First-principles data

Formula, Symmetry, Functional, Calculated bandgap [eV]
(NH4)2VOF4·H2O, P21/c, HSE06, 4.46